Calculations on mobile holes (h⁺) in NbCaO₄ (P1̄) with HSE06 with spin–orbit coupling (remark: The holes are so heavy that they may hop rather than move in bands, which the calculation assumes) yield a maximum power factor divided by relaxation time at 300 K of 13 ×10¹⁰ W/(m K² s), a maximum power factor divided by relaxation time at 600 K of 9.8 ×10¹⁰ W/(m K² s) and a maximum power factor divided by relaxation time at 900 K of 7.3 ×10¹⁰ W/(m K² s). Calculations on n-type conduction in Bi₂CaBa₂ (Cmc2₁) with r2SCAN with spin–orbit coupling (remark: The undoped crystal's own electrons and holes change the coefficient by 10 μV/K or more up to 10¹⁸ per cm³ at 900 K, and the second set's often at heavier doping and lower temperature too. Those values hang on the gap, and on giving electrons and holes the same relaxation time. r2SCAN usually makes a gap too narrow) yield a maximum power factor divided by relaxation time at 900 K of 20 ×10¹⁰ W/(m K² s). With r2SCAN with spin–orbit coupling, we obtain for holes in Ca2TiO4 (Fddd) a maximum power factor divided by relaxation time at 300 K of 17 ×10¹⁰ W/(m K² s), a maximum power factor divided by relaxation time at 600 K of 22 ×10¹⁰ W/(m K² s) and a maximum power factor divided by relaxation time at 900 K of 23 ×10¹⁰ W/(m K² s). With r2SCAN with spin–orbit coupling, we obtain for mobile holes (h⁺) in beta-WP₂ (remark: The undoped crystal's own electrons and holes change the coefficient by 10 μV/K or more up to 10²¹ per cm³ at 300 K, up to 10²¹ at 600 K and up to 10²¹ at 900 K, and the second set's often at heavier doping and lower temperature too. Those values hang on the overlap, and on giving electrons and holes the same relaxation time. r2SCAN can close a real gap. HSE06 gives these bands no gap) a maximum power factor divided by relaxation time at 300 K of 0.031 ×10¹⁰ W/(m K² s), a maximum power factor divided by relaxation time at 600 K of 0.054 ×10¹⁰ W/(m K² s) and a maximum power factor divided by relaxation time at 900 K of 0.15 ×10¹⁰ W/(m K² s). Calculations on n-type conduction in Sr₃SbN (P6₃/mmc) with r2SCAN with spin–orbit coupling yield a maximum power factor divided by relaxation time at 300 K of 9.9 ×10¹⁰ W/(m K² s), a maximum power factor divided by relaxation time at 600 K of 26 ×10¹⁰ W/(m K² s) and a maximum power factor divided by relaxation time at 900 K of 43 ×10¹⁰ W/(m K² s). Calculations on electrons in Bi4GeSe7 (P-3m1) with r2SCAN with spin–orbit coupling (remark: The undoped crystal's own electrons and holes change the coefficient by 10 μV/K or more up to 10¹⁸ per cm³ at 300 K, up to 10¹⁹ at 600 K and up to 10¹⁹ at 900 K, and the second set's often at heavier doping and lower temperature too. Those values hang on the gap, and on giving electrons and holes the same relaxation time. r2SCAN usually makes a gap too narrow. HSE06 gives these bands a gap of 0.23 eV) yield a maximum power factor divided by relaxation time at 300 K of 1.7 ×10¹⁰ W/(m K² s) and a maximum power factor divided by relaxation time at 600 K of 4.6 ×10¹⁰ W/(m K² s). With r2SCAN with spin–orbit coupling, we obtain for mobile holes (h⁺) in Be₅Pt (F4̄3m) (remark: The undoped crystal's own electrons and holes change the coefficient by 10 μV/K or more up to 10¹⁹ per cm³ at 300 K, up to 10²⁰ at 600 K and up to 10²⁰ at 900 K, and the second set's often at heavier doping and lower temperature too. Those values hang on the gap, and on giving electrons and holes the same relaxation time. HSE06 gives these bands a gap of 0.31 eV) a maximum power factor divided by relaxation time at 300 K of 23 ×10¹⁰ W/(m K² s), a maximum power factor divided by relaxation time at 600 K of 58 ×10¹⁰ W/(m K² s) and a maximum power factor divided by relaxation time at 900 K of 83 ×10¹⁰ W/(m K² s). With r2SCAN with spin–orbit coupling, we obtain for n-type conduction in PdCaP₂O₇ (Imma) (remark: The undoped crystal's own electrons and holes change the coefficient by 10 μV/K or more up to 10¹⁹ per cm³ at 600 K and up to 10²⁰ at 900 K, and the second set's often at heavier doping and lower temperature too. Those values, of which some even have their sign reversed, hang on the gap, and on giving electrons and holes the same relaxation time. r2SCAN usually makes a gap too narrow. HSE06 gives these bands a gap of 2.38 eV) a maximum power factor divided by relaxation time at 300 K of 6.5 ×10¹⁰ W/(m K² s), a maximum power factor divided by relaxation time at 600 K of 7.6 ×10¹⁰ W/(m K² s) and a maximum power factor divided by relaxation time at 900 K of 6.8 ×10¹⁰ W/(m K² s). With HSE06 with spin–orbit coupling, we obtain for n-type conduction in KSb₂ (C2/m) a maximum power factor divided by relaxation time at 300 K of 9.4 ×10¹⁰ W/(m K² s), a maximum power factor divided by relaxation time at 600 K of 28 ×10¹⁰ W/(m K² s) and a maximum power factor divided by relaxation time at 900 K of 48 ×10¹⁰ W/(m K² s). Calculations on electrons in Ag2BeSnS4 (I-4) with HSE06 with spin–orbit coupling yield a peak relaxation-time-normalized power factor at 600 K with S at least 100 μV K⁻¹ in absolute value of 5.1 ×10¹⁰ W/(m K² s) and a peak relaxation-time-normalized power factor at 900 K with S at least 100 μV K⁻¹ in absolute value of 9.4 ×10¹⁰ W/(m K² s). With HSE06 with spin–orbit coupling, we obtain for mobile holes (h⁺) in TiK₂F₆ (P3̄m1) (remark: The holes are so heavy that they may hop rather than move in bands, which the calculation assumes) a maximum power factor divided by relaxation time at 300 K of 17 ×10¹⁰ W/(m K² s), a maximum power factor divided by relaxation time at 600 K of 19 ×10¹⁰ W/(m K² s) and a maximum power factor divided by relaxation time at 900 K of 20 ×10¹⁰ W/(m K² s). With HSE06 with spin–orbit coupling, we obtain for holes in AgIn3P2Te2 (P-4m2) a peak relaxation-time-normalized power factor at 300 K with S at least 100 μV K⁻¹ in absolute value of 23 ×10¹⁰ W/(m K² s). Calculations on n-type conduction in alpha-ZnCl₂ with r2SCAN with spin–orbit coupling yield a maximum power factor divided by relaxation time at 300 K of 2.7 ×10¹⁰ W/(m K² s), a maximum power factor divided by relaxation time at 600 K of 7.4 ×10¹⁰ W/(m K² s) and a maximum power factor divided by relaxation time at 900 K of 13 ×10¹⁰ W/(m K² s). Calculations on electrons in CuAu-ordered CuAlSe2 (P-4m2) with HSE06 with spin–orbit coupling yield a peak relaxation-time-normalized power factor at 300 K with S at least 100 μV K⁻¹ in absolute value of 1.9 ×10¹⁰ W/(m K² s) and a peak relaxation-time-normalized power factor at 600 K with S at least 100 μV K⁻¹ in absolute value of 5.3 ×10¹⁰ W/(m K² s). With HSE06 with spin–orbit coupling, we obtain for electrons in TlCu2TaS4 (Ama2) a maximum power factor divided by relaxation time at 300 K of 6.7 ×10¹⁰ W/(m K² s), a maximum power factor divided by relaxation time at 600 K of 17 ×10¹⁰ W/(m K² s) and a maximum power factor divided by relaxation time at 900 K of 22 ×10¹⁰ W/(m K² s). Calculations on electrons in Cs2Te (Pnma) with r2SCAN with spin–orbit coupling yield a peak relaxation-time-normalized power factor at 300 K with S at least 100 μV K⁻¹ in absolute value of 2.3 ×10¹⁰ W/(m K² s), a peak relaxation-time-normalized power factor at 600 K with S at least 100 μV K⁻¹ in absolute value of 6.5 ×10¹⁰ W/(m K² s) and a peak relaxation-time-normalized power factor at 900 K with S at least 100 μV K⁻¹ in absolute value of 17 ×10¹⁰ W/(m K² s). Calculations on holes in Na2O (Fm-3m) with HSE06 with spin–orbit coupling (remark: The holes are so heavy that they may hop rather than move in bands, which the calculation assumes) yield a maximum power factor divided by relaxation time at 300 K of 40 ×10¹⁰ W/(m K² s), a maximum power factor divided by relaxation time at 600 K of 50 ×10¹⁰ W/(m K² s) and a maximum power factor divided by relaxation time at 900 K of 52 ×10¹⁰ W/(m K² s). With r2SCAN with spin–orbit coupling, we obtain for mobile holes (h⁺) in Ruddlesden–Popper SnCs₂I₂Cl₂ a maximum power factor divided by relaxation time at 300 K of 5.7 ×10¹⁰ W/(m K² s), a maximum power factor divided by relaxation time at 600 K of 10 ×10¹⁰ W/(m K² s) and a maximum power factor divided by relaxation time at 900 K of 14 ×10¹⁰ W/(m K² s). Calculations on n-type conduction in NbAg₃Se₂S₂ (Cmm2) with HSE06 with spin–orbit coupling yield a maximum power factor divided by relaxation time at 300 K of 14 ×10¹⁰ W/(m K² s), a maximum power factor divided by relaxation time at 600 K of 24 ×10¹⁰ W/(m K² s) and a maximum power factor divided by relaxation time at 900 K of 26 ×10¹⁰ W/(m K² s). Calculations on n-type conduction in Nb₃InO₉ (P2₁) with HSE06 with spin–orbit coupling yield a maximum power factor divided by relaxation time at 300 K of 4.7 ×10¹⁰ W/(m K² s), a maximum power factor divided by relaxation time at 600 K of 12 ×10¹⁰ W/(m K² s) and a maximum power factor divided by relaxation time at 900 K of 18 ×10¹⁰ W/(m K² s). Calculations on n-type conduction in Hg₃Bi₂S₂Cl₈ (C2/m) with HSE06 with spin–orbit coupling yield a maximum power factor divided by relaxation time at 300 K of 7.3 ×10¹⁰ W/(m K² s), a maximum power factor divided by relaxation time at 600 K of 10 ×10¹⁰ W/(m K² s) and a maximum power factor divided by relaxation time at 900 K of 9.8 ×10¹⁰ W/(m K² s). Calculations on mobile holes (h⁺) in CdTl₂GeTe₄ (I4̄2m) with r2SCAN with spin–orbit coupling (remark: The undoped crystal's own electrons and holes change the coefficient by 10 μV/K or more up to 10¹⁹ per cm³ at 600 K and up to 10¹⁹ at 900 K, and the second set's often at heavier doping and lower temperature too. Those values, of which some even have their sign reversed, hang on the gap, and on giving electrons and holes the same relaxation time. r2SCAN usually makes a gap too narrow. HSE06 gives these bands a gap of 0.59 eV) yield a maximum power factor divided by relaxation time at 300 K of 3.9 ×10¹⁰ W/(m K² s), a maximum power factor divided by relaxation time at 600 K of 11 ×10¹⁰ W/(m K² s) and a maximum power factor divided by relaxation time at 900 K of 18 ×10¹⁰ W/(m K² s). With r2SCAN with spin–orbit coupling, we obtain for mobile holes (h⁺) in Sn₅CaTe₆ (C2/m) (remark: The undoped crystal's own electrons and holes change the coefficient by 10 μV/K or more up to 10¹⁸ per cm³ at 600 K and up to 10¹⁹ at 900 K, and the second set's often at heavier doping and lower temperature too. Those values hang on the gap, and on giving electrons and holes the same relaxation time. r2SCAN usually makes a gap too narrow. HSE06 gives these bands a gap of 0.51 eV) a peak relaxation-time-normalized power factor at 300 K with S at least 100 μV K⁻¹ in absolute value of 13 ×10¹⁰ W/(m K² s). With HSE06 with spin–orbit coupling, we obtain for n-type conduction in byströmite (MgSb₂O₆) a maximum power factor divided by relaxation time at 600 K of 6.4 ×10¹⁰ W/(m K² s) and a maximum power factor divided by relaxation time at 900 K of 11 ×10¹⁰ W/(m K² s).